First-principles data

We ran r2SCAN+rVV10 on SnSe (2L) (remark: this method failed a lab check: normal stiffness) and found that its interlayer normal stiffness is 94.3 GPa/nm.
When Ca3Cu2O4Br2 (2L) is calculated with r2SCAN+rVV10 (remark: this method failed a lab check: normal stiffness), the interlayer normal stiffness is 35.5 GPa/nm.